First-principles data

r²SCANh run on PbBiVO5 (P-1, No. 2), 5 GPa finished: calculated bandgap = 3.5 eV
r²SCAN+U run on Rb2PbPu3O12 (P-1) finished: main component Vzz of the EFG tensor at Rb = 4.58 ×10²¹ V/m², EFG asymmetry (Rb) = 0.88, magnitude of the Rb quadrupole coupling constant = 14.8 MHz, highest-frequency Rb NQR line = 8.29 MHz, main component Vzz of the EFG tensor at Pb = -14.6 ×10²¹ V/m², EFG asymmetry (Pb) = 0.16